Simulation summary

Ba4SrFeOs2O12 (P4, no. 75), element: Sr by HSE06, harmonic, at constant volume → harmonic heat capacity at 298 K by HSE06 412 J/(mol K)